DFT results

Compound	Symmetry	Functional	Result
Ba-In-Bi compound BaIn6Bi4	P-6m2	r2SCAN+rVV10	unscreened intraband plasma energy 2.25 eV; lowest unscreened intraband plasma energy over electric-field directions 2.15 eV; lowest plasmon energy ħω_pl 10.76 eV; −Re(ε)/Im(ε) at a wavelength of 633 nm 0.18; solar absorptivity of the opaque material 35 %; light transmittance τv of a 10 nm layer 14 %
MnFe3	Pm-3n	r²SCAN	unscreened intraband plasma energy 2.91 eV; lowest plasmon energy ħω_pl 11.43 eV; −Re(ε)/Im(ε) at a wavelength of 633 nm 0.22; solar absorptivity of the opaque material 40 %; light transmittance τv of a 10 nm layer 20 %; mean imaginary dielectric constant ε₂ due to interband transitions at wavelengths of 800 to 2500 nm 40